DFT results

According to DFT (r2SCAN), Na2TiF6 (space group P321) has an average Bader volume per Na atom of 8.3 Å³, an average Bader volume per Ti atom of 6.5 Å³ and an average Bader volume per F atom of 16.4 Å³.